A nitrogen substitutional on oxygen (N_O) in calcium metagermanate wollastonite (Wyckoff site 2i, x = 0.26, y = 0.32, z = 0.27) was studied in HSE06 hybrid DFT, where its emission width at 300 K (hole capture at charge -1) equals 0.73 eV.
Within r2SCAN meta-GGA, LaMg7Cu5 [Imm2] is found to have a volume of 18 Å³ per atom.
monoclinic CoPd₂Sn₄ [C2/m] (biaxial ε_∥ = +1.5%, (001) plane) was studied in DFT (PBEsol), where its density of states within about 0.2 eV of the Fermi level equals 0.459 states/eV per atom, its energy relative to the unstrained cell equals 2.708 meV/atom and its mean in-plane stress, positive in tension equals 1.437 GPa.
orthorhombic lanthanum iron oxide was studied in r2SCAN meta-GGA, where its computed least direct gap equals 1.76 eV.
Within HSE06 hybrid DFT, rhombohedral CdCl₈In₆ [R3̄] is found to have a computed band gap of 3.2 eV.
Within HSE06+BSE, monoclinic calcium metavanadate [C2/m] (+0.5% uniaxial deformation along [001]) is found to have a binding energy of the lowest direct exciton of 1.808 eV, an energy of the lowest bright exciton of 2.708 eV and a refractive index at 589 nm with excitons of 2.131.
Within r2SCAN meta-GGA, cubic CuPtRhSn [F4̄3m] is found to have an interband ε2 (0.5 eV) of 29, an interband ε2 (0.75 eV) of 24, an interband ε2 (1 eV) of 20, an interband ε2 (1.25 eV) of 18, an interband ε2 (1.5 eV) of 17 and an interband ε2 (2 eV) of 12.
Within r2SCAN + SOC, holes in cubic yttrium sesquioxide is found to have a highest power factor over relaxation time (300 K) of 15 ×10¹⁰ W/(m K² s), a highest power factor over relaxation time (600 K) of 17 ×10¹⁰ W/(m K² s) and a highest power factor over relaxation time (900 K) of 18 ×10¹⁰ W/(m K² s).
hexagonal AgCd₃F₂₀Zr₃ [P6₃/m] was studied in HSE06 hybrid DFT, where its computed least direct gap equals 2.85 eV.
A chlorine interstitial defect (Clᵢ) in trigonal Ca₃Cu₂Mg₂P₄ [P3̄m1] was studied in a hydrogen-like model (on r2SCAN's band mass) (remark: a hydrogen-like estimate), where its defect's acceptor level, above the valence-band top equals 0.02 eV and its defect's deepest level, from the nearer band edge equals 0.02 eV.
Within r2SCAN meta-GGA, a cobalt substitutional on copper (Co_Cu) in cubic CuPd₇ [Fm3̄m] (substitution level 1/4) is found to have a spin polarisation near the Fermi level of -31.06 % and a largest spin moment on one atom of 2.407 μB.
orthorhombic Pt₅Sn [Cmmm] was studied in r2SCAN meta-GGA, where its energy of formation equals -0.2 eV per atom.
Within r2SCAN with HSE06 band edges, a silicon substitutional on aluminum (Si_Al) in orthorhombic AlGaO₄Zn [Imma] (under the most favorable growth conditions for the defect) is found to have a formation energy with Fermi level at valence band top (charge +1) of -2.81 eV and a formation energy with Fermi level at valence band top (charge 0) of 2.25 eV.
orthorhombic Al₂Te₂Zr₅ [Cmce] was studied in r2SCAN meta-GGA, where its energy of formation equals -0.8 eV per atom.
Within HSE06 hybrid DFT, the vacancy–hydrogen complex (V_Zn–Hᵢ) in B4 zinc monoxide is found to have a net spin moment (charge +1) of 2 μB, a net spin moment (charge 0) of 1 μB and a net spin moment (charge -1) of 0 μB.
Within LMBJ, tetragonal Ca₂HSb [P4/nmm] is found to have a mean electron mass of 0.59 electron masses.
rhombohedral chromium silicon tritelluride [R3̄] (T = 600 K) was studied in r2SCAN+rVV10, where its median speed (heat carriers along the best direction) equals 1.8 km/s and its median lifetime (heat carriers along the best direction) equals 20 ps.
Within DFT (PBEsol), K2AcLaSe4 [P2/m] is found to have a hole mass (harmonic mean over directions) of 0.587 m_e, a shear modulus (Hill average) of 19.55 GPa, a Young's modulus (Hill average) of 48.94 GPa, a Poisson's ratio (Hill average) of 0.252 and a longitudinal speed of sound in a polycrystal of 3.479 km/s.
LaMnInSe3 [Cmcm] was studied in r2SCAN+rVV10, where its hole mass (along a) equals 0.52 m_e, its hole mass (along c) equals 1.2 m_e and its hole mass (along b) equals 1.6 m_e.
Within r2SCAN meta-GGA, monoclinic Ba₈SbSn₂ [C2/m] is found to have an elastic constant (C44) of 13.8 GPa, an elastic constant (C55) of 8.4 GPa, an elastic constant (C66) of 13.9 GPa, an elastic constant (C15) of -1.1 GPa, an elastic constant (C25) of -1.1 GPa and an elastic constant (C35) of -1.5 GPa.
Within r2SCAN meta-GGA, orthorhombic AsSi₃V₁₂ [Pmmm] is found to have an electrons per atom (filled shells, As 4p) of 3.8 and a band centre from the Fermi level (filled shells, As 4p) of -4.81 eV.
Within r2SCAN+rVV10, a random alloy of Mg₀.₉₃₈Mn₀.₀₆₂Te [P6₃mc] is found to have a mixing energy of 1.4 meV/atom, an interaction parameter of 0.048 eV per shared site, a net spin moment of 0.00 μB/atom, a density of 3.84 g/cm³ and a volume above Vegard's law of 0.0 %.
orthorhombic AlV [Cmmm] was studied in PBEsol+DMFT, where its largest lasting moment of a d shell in the paramagnet equals 0.270 μB, its largest instantaneous moment of a d shell equals 1.875 μB and its mass enhancement of the quasiparticles equals 1.326.
Within r2SCAN+D3(BJ), CaClI [C2/m] is found to have a lowest optical phonon at the zone centre (negative if imaginary) of 43.00 cm⁻¹.
Within r2SCAN meta-GGA, a (001) slab of orthorhombic Au₃SiSr₂ [Pmm2] (Au-terminated, with Sr beneath) is found to have a mean surface energy of 0.92 J/m² and a mean tensile surface stress averaged over directions of 0.4 N/m.
Within r2SCAN+rVV10, a cubic ZnS(110)/cubic Lu₂O₃(110) junction is found to have a work of separation of 1.53 J/m², a shortest distance across of 1.94 Å and an interface dipole of 2.66 eV.
Zr3SnO8 [P-43m] was studied in r2SCAN shifted to the HSE06 gap, where its refractive index at long wavelengths equals 2.13, its electronic permittivity equals 4.54, its refractive index at 589 nm equals 2.17, its Abbe number equals 39, its onset of direct absorption at 1 per μm equals 5.84 eV and its computed onset above band gap equals 0.06 eV.
Within r2SCAN meta-GGA, Zr3Si2 [P4/mbm] is found to have a resistivity rise at 300 K of 0.38 % per K, a resistivity at 77 K of 4.2 μΩ cm, a resistivity of 8nm wire along best of three axes at 300 K of 45 μΩ cm, a current weighted mean free path at 300 K of 4.6 nm, a Drude lifetime at 300 K of 11 fs and an electronic thermal conductivity by Wiedemann Franz at 300 K of 21 W/(m K).
Within r2SCAN meta-GGA, rhombohedral AlBP₂ [R3m] (using the AlBAs₂ cell parameters) is found to have a bulk modulus of 62 GPa.
monoclinic GaO₈RbSe₂ [C2/m] was studied in r2SCAN meta-GGA, where its energy of formation equals -1.2 eV per atom.
Within r2SCAN+rVV10, a film of RuAl(110) on ζ-Fe2N-type Mo₂C(111) is found to have a work of separation of 3.60 J/m², a work of adhesion (at most twice the metal's surface energy) of 3.60 J/m², a contact angle of 70 degrees and a spacing of 1.66 Å.
Within r2SCAN+U, monoclinic BaCuF₇In [C2/c] is found to have a site moments (Cu) of 0.79 μB.